First-principles data

Crystal	System	Method	Remark	Electron affinity (EA) [eV]
InSbSnTe4	two-dimensional structure	MS2	doubtful	4.4